Calculated properties

With rev-vdW-DF2, we obtain for chalcopyrite lithium gallium selenide a formation energy of -0.9 eV per atom.